First-principles data

La₂RhGe (Amm2, #38) was studied in r2SCAN meta-GGA, where its average interband ε₂ between 800 and 2500 nm equals 34.

TmPd₂Si (Pnma, #62) was studied in r2SCAN meta-GGA, where its average interband ε₂ between 800 and 2500 nm equals 31.

LaHfAs₂ (R3̄m, #166) was studied in r2SCAN meta-GGA, where its average interband ε₂ between 800 and 2500 nm equals 7.8.

Within r2SCAN meta-GGA, ScZr₂C₂ (Immm, #71) is found to have an average interband ε₂ between 800 and 2500 nm of 19.

Within r2SCAN+rVV10, Ba4Sb2F (I4/mmm) is found to have an average interband ε₂ between 800 and 2500 nm of 4.1.

Within r2SCAN+rVV10, CaLaRh (P3m1, #156) is found to have an average interband ε₂ between 800 and 2500 nm of 34.

Within r2SCAN meta-GGA, ScRh₂Sb₂ (Pmmn, #59) is found to have an average interband ε₂ between 800 and 2500 nm of 27.

Lu₇Ni₂Te₂ (Imm2, #44) was studied in r2SCAN meta-GGA, where its average interband ε₂ between 800 and 2500 nm equals 26.

Ca₂Fe₅B₄ (Fmmm, #69) was studied in r2SCAN meta-GGA, where its average interband ε₂ between 800 and 2500 nm equals 23.

LaCoN (P4₂/mmc, #131) was studied in r2SCAN meta-GGA, where its average interband ε₂ between 800 and 2500 nm equals 24.

BaGa2 (Imma) was studied in r2SCAN meta-GGA, where its average interband ε₂ between 800 and 2500 nm equals 25.

Within r2SCAN meta-GGA, YPd₁₂Bi₃ (P4/mmm, #123) is found to have an average interband ε₂ between 800 and 2500 nm of 41.